{"compound": "Pb4SnS5", "space_group": "I4/mmm", "method": "PET-OMAD-S (machine-learned potential)", "unit-cell volume [Å³]": 506.4, "number of atoms in the cell": 20}
{"compound": "LiTi(CN2)2", "space_group": "R-3m", "method": "r²SCAN", "cell volume (hexagonal axes) [Å³]": 254.9, "number of formula units Z": 3, "volume per atom [Å³]": 10.62}
{"compound": "Ti3O4F4", "space_group": "Pm", "method": "r²SCAN", "cell volume (11 atoms) [Å³]": 146.8}
{"compound": "Cs2MgGe3Se8", "space_group": "P2_12_12_1", "method": "vdW-DF-cx", "volume of the conventional unit cell [Å³]": 1702, "number of atoms in the cell": 56, "volume per atom [Å³]": 30.39}